Calculated properties

* NiPS₄ (space group C2/m): r2SCAN+rVV10 hull distance 94 meV/atom, cohesive energy (E_coh) 3.72 eV/atom, D(E_F) 0.23 per eV per atom, unenhanced Sommerfeld coefficient γ 3.30 mJ/(mol K²), ρ 3.47 g cm⁻³
* VMnNi14 (space group P4/mmm): r²SCAN hull distance 32 meV/atom, cohesive energy (E_coh) 4.64 eV/atom, D(E_F) 1.21 per eV per atom, unenhanced Sommerfeld coefficient γ 45.4 mJ/(mol K²), ρ 8.92 g cm⁻³
* intermetallic Sc₃Mg₃Ag₂ (space group Pmmm): r²SCAN hull distance 30 meV/atom, cohesive energy (E_coh) 2.99 eV/atom, D(E_F) 0.66 per eV per atom, unenhanced Sommerfeld coefficient γ 12.40 mJ/(mol K²), ρ 4.22 g cm⁻³
* intermetallic Sr₂PdPt (space group P2₁/m): r²SCAN hull distance 7 meV/atom, cohesive energy (E_coh) 4.09 eV/atom, D(E_F) 0.18 per eV per atom, unenhanced Sommerfeld coefficient γ 1.68 mJ/(mol K²), ρ 7.42 g cm⁻³, spin-orbit-corrected formation energy per atom -0.714 eV/atom
* intermetallic Fe₃Ni₆Zn (space group P2₁/m): r²SCAN hull distance 34 meV/atom, cohesive energy (E_coh) 4.45 eV/atom, D(E_F) 0.59 per eV per atom, unenhanced Sommerfeld coefficient γ 13.9 mJ/(mol K²), ρ 8.72 g cm⁻³
* manganese zinc germanide Mn₂ZnGe (space group P4/mmm): r²SCAN hull distance 34 meV/atom, cohesive energy (E_coh) 3.08 eV/atom, D(E_F) 0.33 per eV per atom, unenhanced Sommerfeld coefficient γ 3.08 mJ/(mol K²), ρ 7.32 g cm⁻³
* intermetallic Ba₂PdIn₂ (space group C2/m): r²SCAN hull distance 41 meV/atom, cohesive energy (E_coh) 3.20 eV/atom, D(E_F) 0.74 per eV per atom, unenhanced Sommerfeld coefficient γ 8.65 mJ/(mol K²), ρ 6.10 g cm⁻³
* potassium sodium zinc fluoride K₄NaZn₃F₁₂ (space group Im3̄m): r²SCAN hull distance 0.0 meV/atom, cohesive energy (E_coh) 3.73 eV/atom, D(E_F) 0.31 per eV per atom, unenhanced Sommerfeld coefficient γ 14.6 mJ/(mol K²), ρ 3.69 g cm⁻³
* intermetallic CaCo₂Zn (space group R3m): r²SCAN hull distance 110 meV/atom, cohesive energy (E_coh) 3.27 eV/atom, D(E_F) 0.47 per eV per atom, unenhanced Sommerfeld coefficient γ 4.44 mJ/(mol K²), ρ 5.16 g cm⁻³
* intermetallic Ga₂Al₅ (space group C2/c): r²SCAN hull distance 89 meV/atom, cohesive energy (E_coh) 3.29 eV/atom, D(E_F) 0.38 per eV per atom, unenhanced Sommerfeld coefficient γ 6.30 mJ/(mol K²), ρ 3.93 g cm⁻³
* scandium chromium boride ScCr₂B₆ (space group Immm): r²SCAN hull distance 105 meV/atom, cohesive energy (E_coh) 5.85 eV/atom, D(E_F) 0.36 per eV per atom, unenhanced Sommerfeld coefficient γ 7.65 mJ/(mol K²), ρ 4.50 g cm⁻³
* intermetallic CoPd₆Au (space group P4/mmm): r²SCAN hull distance 15 meV/atom, cohesive energy (E_coh) 4.12 eV/atom, D(E_F) 0.99 per eV per atom, unenhanced Sommerfeld coefficient γ 18.72 mJ/(mol K²), ρ 12.44 g cm⁻³, spin-orbit-corrected formation energy per atom -0.031 eV/atom
* intermetallic La₂Mg₃Pd₂ (space group C2/m): r²SCAN hull distance 29 meV/atom, cohesive energy (E_coh) 3.59 eV/atom, D(E_F) 0.60 per eV per atom, unenhanced Sommerfeld coefficient γ 9.87 mJ/(mol K²), ρ 5.59 g cm⁻³
* vanadium iron boride V₂FeB₂ (space group P4/mbm): r²SCAN hull distance 51 meV/atom, cohesive energy (E_coh) 5.96 eV/atom, D(E_F) 0.40 per eV per atom, unenhanced Sommerfeld coefficient γ 4.65 mJ/(mol K²), ρ 6.35 g cm⁻³
* ThRuOsGe2 (space group I-4m2): r²SCAN hull distance 1 meV/atom, cohesive energy (E_coh) 6.24 eV/atom, D(E_F) 0.46 per eV per atom, unenhanced Sommerfeld coefficient γ 5.40 mJ/(mol K²), ρ 12.12 g cm⁻³, spin-orbit-corrected formation energy per atom -0.620 eV/atom
* lanthanum chromium carbide La₂Cr₂C₃ (space group C2/m): r²SCAN hull distance 42 meV/atom, cohesive energy (E_coh) 5.57 eV/atom, D(E_F) 0.42 per eV per atom, unenhanced Sommerfeld coefficient γ 6.93 mJ/(mol K²), ρ 6.64 g cm⁻³
* Y₆CP₂Te₃ (space group C2/m): r²SCAN hull distance 11 meV/atom, cohesive energy (E_coh) 5.39 eV/atom, D(E_F) 0.33 per eV per atom, unenhanced Sommerfeld coefficient γ 9.4 mJ/(mol K²), ρ 5.53 g cm⁻³, spin-orbit-corrected formation energy per atom -1.561 eV/atom
* calcium copper silver silicide CaCuAgSi₂ (space group I4̄m2): r²SCAN hull distance 41 meV/atom, cohesive energy (E_coh) 3.97 eV/atom, D(E_F) 0.26 per eV per atom, unenhanced Sommerfeld coefficient γ 3.10 mJ/(mol K²), ρ 5.05 g cm⁻³
* sodium cerium indium sulfide Na₄CeIn₃S₈ (space group R3̄m): r²SCAN hull distance 34 meV/atom, cohesive energy (E_coh) 3.76 eV/atom, D(E_F) 0.14 per eV per atom, unenhanced Sommerfeld coefficient γ 5.3 mJ/(mol K²), ρ 3.93 g cm⁻³
* intermetallic Ni₂RuRh₃ (space group Fddd): r²SCAN hull distance 66 meV/atom, cohesive energy (E_coh) 5.26 eV/atom, D(E_F) 1.16 per eV per atom, unenhanced Sommerfeld coefficient γ 16.44 mJ/(mol K²), ρ 11.44 g cm⁻³
* intermetallic Sr₂Cu₉Al (space group Cmmm): r²SCAN hull distance 23 meV/atom, cohesive energy (E_coh) 3.61 eV/atom, D(E_F) 0.45 per eV per atom, unenhanced Sommerfeld coefficient γ 12.7 mJ/(mol K²), ρ 6.68 g cm⁻³
* rhodium palladium germanide RhPd₃Ge₄ (space group Pm): r²SCAN hull distance 0.0 meV/atom, cohesive energy (E_coh) 4.63 eV/atom, D(E_F) 0.25 per eV per atom, unenhanced Sommerfeld coefficient γ 4.64 mJ/(mol K²), ρ 9.35 g cm⁻³
* Ti6NiPt5 (space group C2/m): r²SCAN hull distance 36 meV/atom, cohesive energy (E_coh) 5.98 eV/atom, D(E_F) 0.64 per eV per atom, unenhanced Sommerfeld coefficient γ 18.0 mJ/(mol K²), ρ 12.15 g cm⁻³, spin-orbit-corrected formation energy per atom -0.873 eV/atom
* cesium gold selenide Cs₄AuSe (space group I4₁/amd): r²SCAN hull distance 36 meV/atom, cohesive energy (E_coh) 2.18 eV/atom, D(E_F) 0.48 per eV per atom, unenhanced Sommerfeld coefficient γ 6.84 mJ/(mol K²), ρ 4.29 g cm⁻³, spin-orbit-corrected formation energy per atom -0.719 eV/atom